Crystal  Space group  Theory  Result
K₂AgMnF₆  Fm3̄m  SevenNet-0 (machine-learned potential)  volume of the conventional unit cell (40 atoms) 652.5 Å³
Sr₂CoB₆O₁₂  R3̄  PBE+U  unit-cell volume (hexagonal axes, Z = 3) 701.8 Å³